Crystal, Space group, System, Method, Remark, Result
KLiO, Cmce, [100]–[010] shear strain: +2.25%, r2SCAN+D3(BJ), -, lowest optical phonon at the zone centre (negative if imaginary) 42.60 cm⁻¹; mean electronic relative permittivity 2.844; long-wavelength refractive index (mean over directions) 1.687
Hg3ZnS3Te, Pm, -, Stillinger-Weber (force field), -, lowest optical phonon at the zone centre (negative if imaginary) 54.95 cm⁻¹
PdNi2AgSn2, Cmmm, -, hybrid DFT (HSE06), -, lowest optical phonon at the zone centre (negative if imaginary) 22.21 cm⁻¹
SrNiSn2Ge, I4mm, -, PET-OMat-S (machine-learned potential), -, lowest optical phonon at the zone centre (negative if imaginary) 78.33 cm⁻¹
Cd4IrAuIn2, P-6m2, -, PET-MAD-S 1.6 (machine-learned potential), -, lowest optical phonon at the zone centre (negative if imaginary) 39.58 cm⁻¹
Ga4PAsSb2, R3m, P = 1.5 GPa, SevenNet-l3i5 (machine-learned potential), -, lowest optical phonon at the zone centre (negative if imaginary) 40.27 cm⁻¹
In3AlP3Sb, Pmm2, biaxially strained by +3% in the (100) plane, optB88-vdW, -, lowest optical phonon at the zone centre (negative if imaginary) 56.81 cm⁻¹
half-Heusler TiIrAs, -, -, DFT (r2SCAN), -, lowest optical phonon at the zone centre (negative if imaginary) 200.5 cm⁻¹
OsOBr2, Immm, -, vdW-DF-cx, -, lowest optical phonon at the zone centre (negative if imaginary) 88.63 cm⁻¹
RuPt, P4/mmm, [100]–[001] shear strain: +6.75%, DFT (PBEsol), -, lowest optical phonon at the zone centre (negative if imaginary) 130.3 cm⁻¹
IrZn6, Fm-3m, -, PET-MAD-S 1.6 (machine-learned potential), -, lowest optical phonon at the zone centre (negative if imaginary) 85.10 cm⁻¹
palladium silicide, I4/mmm, -, vdW-DF2, -, lowest optical phonon at the zone centre (negative if imaginary) 58.56 cm⁻¹
InAl3P2Sb2, R3m, -, DFT (PBEsol), -, lowest optical phonon at the zone centre (negative if imaginary) 40.38 cm⁻¹
NaCuC2, P4/mmm, -, hybrid DFT (HSE06), -, lowest optical phonon at the zone centre (negative if imaginary) 100.4 cm⁻¹
La4N2S3, C2/c, -, DFT (PBEsol), -, lowest optical phonon at the zone centre (negative if imaginary) 71.57 cm⁻¹
SrClBr, R-3m, -, SevenNet-0 (machine-learned potential), -, lowest optical phonon at the zone centre (negative if imaginary) 58.32 cm⁻¹
Al2SeSI2, P-1, -, rVV10, doubtful: it relaxed to a cell whose proportions differ from the given one's by over 8%, lowest optical phonon at the zone centre (negative if imaginary) 30.46 cm⁻¹
MnPt5Fe2, I4/mmm, -, PET-OMat-S (machine-learned potential), not the ground state, lowest optical phonon at the zone centre (negative if imaginary) 70.90 cm⁻¹
rocksalt tin telluride, Fm-3m, uniaxially strained by -2.25% along [001], DFT (LDA), -, lowest optical phonon at the zone centre (negative if imaginary) 31.21 cm⁻¹
Ba2TeH2, P-3m1, P = 8 GPa, DFT (r2SCAN), -, lowest optical phonon at the zone centre (negative if imaginary) 81.99 cm⁻¹; mean electronic relative permittivity 5.159; long-wavelength refractive index (mean over directions) 2.271
Al4P3As, P-4m2, "+2% equibiaxial strain in (001), other strain components zero", DFT (r2SCAN), -, lowest optical phonon at the zone centre (negative if imaginary) 106.3 cm⁻¹
SrCaSn2N4, P4mm, -, DFT (r2SCAN), -, lowest optical phonon at the zone centre (negative if imaginary) 45.84 cm⁻¹
SrGeTeO6, P312, -, DFT (PBEsol), -, lowest optical phonon at the zone centre (negative if imaginary) 123.9 cm⁻¹; mean electronic relative permittivity 3.510; long-wavelength refractive index (mean over directions) 1.873; birefringence (extraordinary less ordinary index) -0.182
α-quartz germanium dioxide, -, biaxially strained by +1.5% in the (0001) plane, DFT (LDA), -, lowest optical phonon at the zone centre (negative if imaginary) 115.1 cm⁻¹
TaIrRhZn, I-4m2, -, DFT (PBEsol), -, lowest optical phonon at the zone centre (negative if imaginary) 133.9 cm⁻¹
Sn3SeTe2, P-3m1, -0.5% uniaxial strain along [0001], PET-OMAD-S (machine-learned potential), -, lowest optical phonon at the zone centre (negative if imaginary) 29.06 cm⁻¹
InAl3SbAs3, P3m1, "+3% equibiaxial strain in (10-10), other strain components zero", DFT (r2SCAN), -, lowest optical phonon at the zone centre (negative if imaginary) 43.60 cm⁻¹
CsLiO8BrCl, R3m, -, MACE-MPA-0+D3(BJ) (machine-learned potential), -, lowest optical phonon at the zone centre (negative if imaginary) 29.00 cm⁻¹
MgIr4Zn2Ga, P4/mmm, -, DFT (PBEsol), -, lowest optical phonon at the zone centre (negative if imaginary) 59.34 cm⁻¹; resistivity from phonons at 300 K (in the basal plane) 6.704 μΩ cm; resistivity from phonons at 300 K (along c) 7.294 μΩ cm; electron-phonon coupling constant λ 0.274; electrons' mean free path at 300 K 14.77 nm
MoPt2Ni, P4/mmm, -, EAM (force field), -, lowest optical phonon at the zone centre (negative if imaginary) 71.35 cm⁻¹
GaAl3P2Bi2, R3m, "+1.5% biaxial strain in the (0001) plane, other dimensions held", DFT (r2SCAN), -, lowest optical phonon at the zone centre (negative if imaginary) 32.69 cm⁻¹
BeCdSe2, Cm, -2.25% biaxial strain in the (010) plane, DFT (r2SCAN), -, lowest optical phonon at the zone centre (negative if imaginary) 37.56 cm⁻¹; mean electronic relative permittivity 6.147; long-wavelength refractive index (mean over directions) 2.479